DFT results

crystal; theory; calculated band-gap energy [eV]
P2-CoNaO2; HSE06; 4.0